Simulation summary

crystal; symmetry; functional; unit-cell volume (Z = 1) [Å³]; volume per atom [Å³]
NbRh2Al3; #123; PET-OMat-S (machine-learned potential); 87.87; 14.65